DFT results

HgCdS2 (#160) was studied in r2SCAN+rVV10, where its distance to the convex hull equals 25 meV/atom, its E_coh per atom equals 2.55 eV/atom, its density ρ equals 6.19 g cm⁻³ and its formation enthalpy with spin-orbit coupling equals -0.494 eV/atom. K2CaNpF8 (#119) was studied in r2SCAN+U, where its distance to the convex hull equals 28 meV/atom and its density ρ equals 4.51 g cm⁻³.